DFT results

orthorhombic magnesium germanium nitride (space group Pna2_1) by derived from r²SCAN and from AFQMC on cohesion (with the RPA's size correction) → volumetric cohesive energy E_coh/V from auxiliary-field QMC 0.390 eV/Å³
La5Sn3Br (space group P6_3/mcm) by r²SCAN → rigidity modulus 32.4 GPa, elastic modulus 81.0 GPa, transverse contraction ratio 0.25, mass per unit volume 6.53 g/cm^3, bulk modulus 52.9 GPa, universal anisotropy index A^U 0.18
Mn3FeCo4 (space group P4/mmm) by r²SCAN → CIELAB lightness L* 77, b* (CIELAB color) -2, C* 2
Li2Mo4O13 (space group P-1) by r²SCAN → mean Bader atomic volume of lithium 3.1 Å^3, mean Bader atomic volume of molybdenum 9.5 Å^3, mean Bader atomic volume of oxygen 15.5 Å^3
YScGa4 (space group Immm) by r²SCAN → interband ε_2 averaged over 800–2500 nm 12
Sr3FeRhO6 (space group R-3c), at 300 K by r²SCAN+U → phonon thermal conductivity along the a axis 4.6 W m⁻¹ K⁻¹, LTC along the b-axis 4.6 W m⁻¹ K⁻¹, c-axis lattice thermal conductivity 7.6 W m⁻¹ K⁻¹
BiGa2O2(AsO4) (space group C2/c) by r²SCAN → effective mass of electrons 0.55 m0
rubidium iodide (110) (Fm-3m) covered by phosphorus(010) (Cmce) by r²SCAN+rVV10 with HSE06 band edges → VBM of P relative to RbI 1.64 eV, CBM of P relative to RbI -2.57 eV
TcAlGe (space group Cmcm) by r²SCAN → average volume per atom 14 A^3/atom
Sr3Mo2N6 (space group Imm2), at 300 K by r²SCAN → median speed of heat-carrying phonons along the lowest-κ direction 2.4 km s⁻¹, median relaxation time τ of the heat carriers in the most thermally resistive direction 14 ps
Ag2GeSeTe2 (space group Cmc21) by r²SCAN → ΔE_f -0.1 eV atom⁻¹
MnRhCuAu (space group I-4m2) by r²SCAN → number of 3d electrons per manganese atom in filled states 5.5, Mn 3d-band center vs. E_F (occupied states) -2.90 eV, number of 4d electrons per rhodium atom in filled states 8.6, Rh 4d-band center vs. E_F (occupied states) -1.95 eV, number of 3d electrons per copper atom in filled states 9.8, Cu 3d-band center vs. E_F (occupied states) -2.44 eV
famatinite-type Cu3AsSe4, substitutional bromine impurity at the selenium site, 1 in 16 by PBEsol+D3 → mean density of states in a window of roughly ±0.4 eV centred on E_F 0.445 states/eV per atom
half-Heusler TaRuSb by r²SCAN+rVV10 → magnetization M 0.0 Bohr magnetons per atom
YTiAs2 (space group R-3m) by r²SCAN → DOS at E_F 0.38 per eV per atom
delafossite LuAgO2 (space group R-3m), at 300 K by r²SCAN → phonon thermal conductivity along the a axis 12 W m⁻¹ K⁻¹, LTC along the b-axis 12 W m⁻¹ K⁻¹, c-axis lattice thermal conductivity 13 W m⁻¹ K⁻¹